| Crystal | Symmetry | Method | Plasma frequency [eV] | Rms Fermi velocity [×10⁵ m/s] | Resistivity times mean free path [×10⁻¹⁶ Ω m²] | Lowest plasma frequency [eV] | Highest plasma frequency [eV] | Resistivity times mean free path along best axis [×10⁻¹⁶ Ω m²] |
|---|---|---|---|---|---|---|---|---|
| Y3InO | Ama2 | r2SCAN+rVV10 | 1.48 | 2.47 | 60.2 | 1.02 | 1.79 | 43.1 |